{"compound": "tantalum monohydride", "space_group": "Cccm", "method": "r2SCAN-L", "atomic volume [A^3/atom]": 10.3}
{"compound": "potassium erbium bis(sulfate)", "space_group": "P2₁/c", "method": "r2SCAN", "average K Bader charge [e]": 0.90, "average Er Bader charge [e]": 2.36, "average S Bader charge [e]": 4.11, "average O Bader charge [e]": -1.44}
{"compound": "BiGa₈As₇", "space_group": "F-43m", "method": "r2SCAN shifted to the HSE06 gap", "absorption coefficient at 589 nm from direct transitions [per μm]": 9.5, "photovoltaic efficiency limit of a 0.5 μm film from direct optical transitions [%]": 16.0}
{"compound": "film of Fm-3m Co₂MnGe(100) on P4/nmm PbClF(001)", "method": "r2SCAN+rVV10", "remark": "this method failed a lab check: work of separation", "separation work [J m⁻²]": 0.902}
{"compound": "IrRhTe₄", "space_group": "P2/m", "method": "r2SCAN+rVV10", "remark": "metallic, and in good metals electrons carry most of the heat", "B/G": 2.39, "longitudinal sound velocity [km s⁻¹]": 3.21, "sound velocity vT (shear mode) [km s⁻¹]": 1.67, "vm [km s⁻¹]": 1.86, "Debye temperature [K]": 192, "minimum phonon thermal conductivity [W m⁻¹ K⁻¹]": 0.44}
{"compound": "Ca₈Si₁₁", "space_group": "Imm2", "method": "r2SCAN", "imaginary part of the interband dielectric function at 3 eV": 13, "imaginary part of the interband dielectric function at 5 eV": 8.1}
{"compound": "BIT", "space_group": "Cc", "method": "r2SCAN", "maximum thickness-shear electromechanical coupling coefficient k² [%]": 49.2, "maximum effective transverse piezoelectric coefficient e31,f [C/m2]": 5.64, "maximum energy harvesting figure of merit [GPa]": 21.9}
{"compound": "melt-quenched amorphous In₆As₁₀Te₇₆Se₈ (at.%)", "method": "r2SCAN+rVV10", "remark": "a learned potential made the glass; this method failed its lab check; its conductivities tend to be low", "Allen–Feldman κ at 600 K [W m⁻¹ K⁻¹]": 0.140}